Calculations on C4VMo7 (space group P3m1) with DFT-r2SCAN yield a volume of the unit cell of 147.3 Å³ and a number of atoms in the cell of 12. Calculations on alpha-arsenic with DFT-PBE yield a volume of the unit cell (hexagonal axes) of 135.6 Å³, a number of atoms in the cell of 6 and a volume per atom of 22.61 Å³. Calculations on orthorhombic CaVO3 (space group Pnma) with DFT-HSE06 yield a volume of the unit cell (Z = 4) of 214.0 Å³ and a volume per atom of 10.70 Å³. Calculations on monoclinic In8AsP2Sb5 (space group Cm) with PET-MAD-S 1.6+D3(BJ) (machine-learned potential) yield a volume of the unit cell of 995.6 Å³, a number of formula units Z of 2 and a volume per atom of 31.11 Å³. Calculations on trigonal Cs3H2I (space group P-3m1) with MACE-MPA-0 (machine-learned potential) yield a volume of the unit cell of 240.1 Å³ and a number of atoms in the cell of 6. With DFT-HSE06, we obtain for MgHf2In (space group P4/mmm) a volume of the unit cell of 85.71 Å³ and a number of atoms in the cell of 4. With DFT-r2SCAN, we obtain for orthorhombic BaY2NiO5 (space group Immm) a volume of the unit cell of 245.2 Å³ and a number of formula units Z of 2. With r2SCAN+rVV10, we obtain for alpha-zirconium nitride iodide a volume of the unit cell of 145.6 Å³, a number of formula units Z of 2 and a volume per atom of 24.26 Å³. With DFT-r2SCAN, we obtain for CsSrH3 (space group Pm-3m) a volume of the unit cell of 114.7 Å³ and a number of atoms in the cell of 5. Calculations on AlP (space group P42/mnm) with DFT-r2SCAN yield a volume of the unit cell of 172.0 Å³, a number of atoms in the cell of 8 and a volume per atom of 21.50 Å³. With DFT-r2SCAN, we obtain for monoclinic SrSiN2 (space group C2/c) a volume of the unit cell of 825.6 Å³ and a number of atoms in the cell of 64. With DFT-PBEsol, we obtain for monoclinic bismuth oxide a volume of the unit cell of 324.6 Å³ and a number of atoms in the cell of 20.